Simulation summary

At the r2SCAN+rVV10 level, RbLiGe (space group C2/m) shows an exfoliation energy of 18.0 meV/Å², an exfoliation energy of 54 meV/atom, a layer states at Fermi level of 0.32 per eV per atom, a layer work function of 2.32 eV and a layer thickness between outermost nuclei of 6.89 Å.